compound  theory  remark  result
ZrSe2 on WTeSe  HSE06 with r2SCAN's spin-orbit shift  -  theoretical Eg(WTeSe) 1.49 eV; theoretical Eg(ZrSe2) 1.08 eV
ZrS2 on WSe2  HSE06 with r2SCAN's spin-orbit shift  -  theoretical Eg(WSe2) 1.720 eV; theoretical Eg(ZrS2) 1.981 eV
ZrS2/MoSeTe van der Waals heterostructure  HSE06 with r2SCAN's spin-orbit shift  unreliable, as it has next to no gap  theoretical Eg(MoSeTe) 1.59 eV; theoretical Eg(ZrS2) 1.98 eV
Mo0.5W0.5S2 on MoSSe  HSE06 with r2SCAN's spin-orbit shift  -  theoretical Eg(MoSSe) 1.94 eV; theoretical Eg(Mo0.5W0.5S2) 2.05 eV
HfSSe/In2Se3-tet van der Waals heterostructure  HSE06 with r2SCAN's spin-orbit shift  -  theoretical Eg(In2Se3-tet) 1.50 eV; theoretical Eg(HfSSe) 1.41 eV
MoxW1−xS2 (x = 0.5)/InSe van der Waals heterostructure  HSE06 with r2SCAN's spin-orbit shift  -  theoretical Eg(InSe) 2.39 eV; theoretical Eg(Mo0.5W0.5S2) 2.05 eV
GaSe/MoSe2 van der Waals heterostructure  HSE06 with r2SCAN's spin-orbit shift  -  theoretical Eg(MoSe2) 1.79 eV; theoretical Eg(GaSe) 2.98 eV
MoSeS on HgI2  HSE06 with r2SCAN's spin-orbit shift  -  theoretical Eg(HgI2) 2.56 eV; theoretical Eg(MoSeS) 1.94 eV
WTe2/WSi2N4 van der Waals heterostructure  HSE06 with r2SCAN's spin-orbit shift  -  theoretical Eg(WSi2N4) 2.73 eV; theoretical Eg(WTe2) 1.14 eV
ZrSeS/PtSSe van der Waals heterostructure  HSE06 with r2SCAN's spin-orbit shift  -  theoretical Eg(PtSSe) 2.11 eV; theoretical Eg(ZrSeS) 1.38 eV
InOBr/antimonene van der Waals heterostructure  HSE06 with r2SCAN's spin-orbit shift  -  theoretical Eg(antimonene) 1.47 eV; theoretical Eg(InOBr) 3.65 eV
MgAl2S4 on ZrNI  HSE06 with r2SCAN's spin-orbit shift  -  theoretical Eg(ZrNI) 1.17 eV; theoretical Eg(MgAl2S4) 3.02 eV
HfSe2/MoTeS van der Waals heterostructure  HSE06 with r2SCAN's spin-orbit shift  -  theoretical Eg(MoTeS) 1.49 eV; theoretical Eg(HfSe2) 1.13 eV
BiTeBr/Sb2Te3 van der Waals heterostructure  HSE06 with r2SCAN's spin-orbit shift  unreliable, as it has next to no gap  theoretical Eg(Sb2Te3) 0.718 eV
MoTeS/MoSeTe van der Waals heterostructure  HSE06 with r2SCAN's spin-orbit shift  unreliable, as it has next to no gap  theoretical Eg(MoSeTe) 1.59 eV; theoretical Eg(MoTeS) 1.49 eV
Mo0.25W0.75Se2 on HfNCl  HSE06 with r2SCAN's spin-orbit shift  -  theoretical Eg(HfNCl) 3.373 eV; theoretical Eg(Mo0.25W0.75Se2) 1.741 eV